DFT results

Experimentally, MgTiO3 (geikielite (hexagonal), R-3) has a refractive index of 2.19 (mean index). When MgTiO₃ (magnesium titanium oxide) (Cmc2₁, No. 36) is calculated with r2SCAN+D3(BJ), the frequency of the lowest Γ-point optical mode (negative values denote imaginary frequencies) is 80.60 cm-1, the ε∞ (isotropic average) is 4.865 and the long-wavelength refractive index n∞ averaged over polarisation directions is 2.206.
When Os4Si3Ge (R3) (on the lattice of V4Si3Ge) is calculated with r2SCAN, the frequency of the lowest Γ-point optical mode (negative values denote imaginary frequencies) is 123.6 cm-1.
When CsNa₂P (cesium sodium phosphide) (Pmmn, No. 59) is calculated with r2SCAN, the frequency of the lowest Γ-point optical mode (negative values denote imaginary frequencies) is 38.74 cm-1.
When Al₄N₃P (P3m1, No. 156) (6 GPa) is calculated with PBEsol, the frequency of the lowest Γ-point optical mode (negative values denote imaginary frequencies) is 89.30 cm-1.
We ran PBEsol on ordered ScP₀.₅Sb₀.₅ (P4/mmm, No. 123) and found that its frequency of the lowest Γ-point optical mode (negative values denote imaginary frequencies) is 90.56 cm-1.
When MnNiSe₃ (manganese nickel selenide) (R3̄, No. 148) is calculated with PET-OMat-S (machine-learned potential), the frequency of the lowest Γ-point optical mode (negative values denote imaginary frequencies) is 87.14 cm-1.
We ran SevenNet-l3i5 (machine-learned potential) on BaCaCdSe3 (Cmcm) and found that its frequency of the lowest Γ-point optical mode (negative values denote imaginary frequencies) is 23.05 cm-1.
When LaYMn₂Os₂P₄ (C222, No. 21) is calculated with r2SCAN, the frequency of the lowest Γ-point optical mode (negative values denote imaginary frequencies) is 78.65 cm-1.
We ran MACE-MPA-0 (machine-learned potential) on Sn4S7O (P1) and found that its frequency of the lowest Γ-point optical mode (negative values denote imaginary frequencies) is 21.87 cm-1.
We ran MACE-MPA-0 (machine-learned potential) on TaNb₅S₆ (tantalum niobium sulfide) (P3̄1m, No. 162) ((0001) plane strained biaxially by +2%) and found that its frequency of the lowest Γ-point optical mode (negative values denote imaginary frequencies) is -73.47 cm-1.
When Fe2NiGa (F-43m) (on the lattice of Fe2NiSi) is calculated with r2SCAN, the frequency of the lowest Γ-point optical mode (negative values denote imaginary frequencies) is 238.1 cm-1.
When Cu₄Sb (copper antimonide) (I4/m, No. 87) is calculated with PBEsol, the frequency of the lowest Γ-point optical mode (negative values denote imaginary frequencies) is 106.9 cm-1.